First-principles data

| Crystal | Symmetry | Method | Daylight through a 10 nm film [%] | Width of hyperbolic range [eV] | Mean interband ε2 from 800 to 2500 nm |
|---|---|---|---|---|---|
| K2TlSeS | P21/m, #11 | r2SCAN+rVV10 | 87 | 1.72 | 0.02 |
| Sr2CaAg6 | P6/mmm | r2SCAN meta-GGA | 41 | 0.00 | 16 |
| CuNiO2 | P63/mmc, #194 | r2SCAN+U | 74 | 0.00 | 6.5 |